Calculations on InAuAgSb [P3m1] with r²SCAN yield a volume of 23.1 Å³ per atom.